{"formula": "WRu4Al3", "sg": "Pmmm", "xc": "DFT (PBEsol)", "bulk elastic modulus [GPa]": 243}
{"formula": "Pd6GaSb", "sg": "P4/mmm", "xc": "DFT (r2SCAN)", "L* (CIELAB colour)": 85, "colour parameter a*": 0.00, "color parameter b*": 1, "chroma (C*ab)": 1}
{"formula": "Nb5VMn4", "sg": "P4/mmm", "xc": "DFT (r2SCAN)", "intraband plasma frequency [eV]": 4.02, "root-mean-square Fermi velocity [×10⁵ m/s]": 4.36, "product of electrical resistivity ρ and carrier mean free path λ [×10⁻¹⁶ Ω m²]": 14.5, "minimum plasma frequency [eV]": 3.14, "maximum plasma frequency [eV]": 4.40, "resistivity–mean free path product along the best axis [×10⁻¹⁶ Ω m²]": 12.1}
{"formula": "Ba2Ir2Zn3Ga", "sg": "Cm", "xc": "DFT (r2SCAN)", "width of the photon-energy range with hyperbolic dispersion [eV]": 0.00, "mean imaginary part of the interband dielectric function from 800 to 2500 nm": 29}
{"formula": "ZnInGa2", "sg": "P4/mmm", "xc": "DFT (r2SCAN)", "remark": "metallic, and in good metals electrons carry most of the heat", "ratio of bulk to shear moduli (K/G)": 10.2, "vl [km/s]": 2.97, "S-wave velocity VS [km/s]": 0.88, "Debye sound velocity vD [km/s]": 1.00, "Debye temperature (ΘD) [K]": 111, "minimum phonon thermal conductivity [W m-1 K-1]": 0.37}
{"formula": "C4H12F4O2Se2Sn2", "sg": "P-1", "xc": "DD-r2SCANH", "computed minimum direct band gap [eV]": 6.638}
{"formula": "MgTa4InC2", "sg": "P-6m2", "xc": "DFT (PBEsol)", "density of electronic states g(E) within roughly 0.2 eV on either side of the Fermi level [states/eV per atom]": 0.408}
{"formula": "PtNi2Al3", "sg": "P4/mmm", "case": "same cell size and shape as MnNi2Al3", "xc": "DFT (PBEsol)", "density of electronic states g(E) within roughly 0.4 eV on either side of the Fermi level [states/eV per atom]": 0.393}